Within DFT (r2SCAN), La$_{3}$Rh$_{9}$Sn$_{3}$Si$_{2}$ [P$\bar{6}$2m] is found to have an absorption cross section per unit volume of a small sphere in water from 400 to 700 nm of 15 μm²/μm³ and an absorption cross section per unit volume of a small sphere in water from 700 to 1350 nm of 4.8 μm²/μm³.
Within DFT (r2SCAN), CaRu2B2 [I4/mmm] is found to have an absorption cross section per unit volume of a small sphere in water from 400 to 700 nm of 14 μm²/μm³ and an absorption cross section per unit volume of a small sphere in water from 700 to 1350 nm of 5.5 μm²/μm³.
La$_{2}$Pd$_{3}$CuSb$_{4}$ [P$\bar{4}$m2] was studied in DFT (r2SCAN), where its absorption cross section per unit volume of a small sphere in water from 400 to 700 nm equals 16 μm²/μm³ and its absorption cross section per unit volume of a small sphere in water from 700 to 1350 nm equals 7.5 μm²/μm³.
Within DFT (r2SCAN), Ca2MgPt4Ge3 [P-4m2] is found to have an absorption cross section per unit volume of a small sphere in water from 400 to 700 nm of 27 μm²/μm³ and an absorption cross section per unit volume of a small sphere in water from 700 to 1350 nm of 6.5 μm²/μm³.
Within DFT (r2SCAN), Zr$_{2}$Au$_{6}$Al [C2/m] is found to have an absorption cross section per unit volume of a small sphere in water from 400 to 700 nm of 13 μm²/μm³ and an absorption cross section per unit volume of a small sphere in water from 700 to 1350 nm of 4.9 μm²/μm³.
Within DFT (r2SCAN), Sc4Co3Ga [P4/mmm] is found to have an absorption cross section per unit volume of a small sphere in water from 400 to 700 nm of 12 μm²/μm³ and an absorption cross section per unit volume of a small sphere in water from 700 to 1350 nm of 9.0 μm²/μm³.
HfTaAl$_{2}$ [P4/mmm] was studied in DFT (r2SCAN), where its absorption cross section per unit volume of a small sphere in water from 400 to 700 nm equals 17 μm²/μm³ and its absorption cross section per unit volume of a small sphere in water from 700 to 1350 nm equals 5.3 μm²/μm³.
LaRu$_{2}$Zn$_{2}$C [P4/mmm] was studied in DFT (r2SCAN), where its absorption cross section per unit volume of a small sphere in water from 400 to 700 nm equals 16 μm²/μm³ and its absorption cross section per unit volume of a small sphere in water from 700 to 1350 nm equals 5.4 μm²/μm³.
MgZr$_{5}$In$_{6}$ [C2/m] was studied in DFT (r2SCAN), where its absorption cross section per unit volume of a small sphere in water from 400 to 700 nm equals 13 μm²/μm³ and its absorption cross section per unit volume of a small sphere in water from 700 to 1350 nm equals 5.7 μm²/μm³.
YPdZn$_{4}$ [F$\bar{4}$3m] was studied in DFT (r2SCAN), where its absorption cross section per unit volume of a small sphere in water from 400 to 700 nm equals 16 μm²/μm³ and its absorption cross section per unit volume of a small sphere in water from 700 to 1350 nm equals 3.4 μm²/μm³.
NbIn [P21/m] was studied in DFT (r2SCAN), where its absorption cross section per unit volume of a small sphere in water from 400 to 700 nm equals 11 μm²/μm³ and its absorption cross section per unit volume of a small sphere in water from 700 to 1350 nm equals 4.7 μm²/μm³.
La2Ge3Si [Fmmm] was studied in DFT (r2SCAN), where its absorption cross section per unit volume of a small sphere in water from 400 to 700 nm equals 16 μm²/μm³ and its absorption cross section per unit volume of a small sphere in water from 700 to 1350 nm equals 5.6 μm²/μm³.
Within DFT (r2SCAN), Sr$_{2}$RhAg$_{2}$ [C2/m] is found to have an absorption cross section per unit volume of a small sphere in water from 400 to 700 nm of 23 μm²/μm³ and an absorption cross section per unit volume of a small sphere in water from 700 to 1350 nm of 7.4 μm²/μm³.
Within DFT (r2SCAN), TaNb5Rh2 [P-4m2] is found to have an absorption cross section per unit volume of a small sphere in water from 400 to 700 nm of 9.2 μm²/μm³ and an absorption cross section per unit volume of a small sphere in water from 700 to 1350 nm of 2.7 μm²/μm³.
Within DFT (r2SCAN), HfNiIrGa [F$\bar{4}$3m] is found to have an absorption cross section per unit volume of a small sphere in water from 400 to 700 nm of 11 μm²/μm³ and an absorption cross section per unit volume of a small sphere in water from 700 to 1350 nm of 7.4 μm²/μm³.
Within DFT (r2SCAN), YbRu [Pm-3m] is found to have an absorption cross section per unit volume of a small sphere in water from 400 to 700 nm of 25 μm²/μm³ and an absorption cross section per unit volume of a small sphere in water from 700 to 1350 nm of 4.8 μm²/μm³.